tetragonal Ti4Ni4Ge7 (I4/mmm) was studied in r²SCAN, where its conventional cell volume equals 838.2 Å³ and its number of atoms in the cell equals 60.
Within r²SCAN, cubic ThTe (Fm-3m) is found to have a cell volume of 252.4 Å³ and a number of formula units Z of 4.
Within GGA-PBEsol, Ti2W2Cu3 (P3m1) is found to have a cell volume V (Z = 1) of 96.09 Å³ and a volume per atom of 13.73 Å³.
Within GGA-PBEsol, monoclinic Mg2Rh2Ga3 (C2/m) is found to have a cell volume V (14 atoms) of 230.3 Å³ and a volume per atom of 16.45 Å³.
Within r²SCAN, monoclinic ZnAl2B2ON4 (P2_1) is found to have a cell volume V (20 atoms) of 194.2 Å³ and a volume per atom of 9.710 Å³.
orthorhombic Co3Pd (Imm2) was studied in PET-OMat-S (machine-learned potential), where its unit-cell volume equals 96.75 Å³, its number of formula units Z equals 2 and its volume per atom equals 12.09 Å³.
ScTiCo2 (Fm-3m) was studied in r²SCAN (remark: doubtful), where its unit cell volume equals 229.8 Å³, its number of atoms in the cell equals 16 and its volume per atom equals 14.36 Å³.
Within GGA-PBE, orthorhombic MnNi4Al (Cmcm) is found to have a volume of the unit cell (Z = 4) of 277.2 Å³.